{"formula": "Sc4S3N", "sg": "Pm-3m", "xc": "rSCAN", "remark": "doubtful: it includes the strain energy of another functional's geometry", "enthalpy of formation [eV per atom]": -1.93}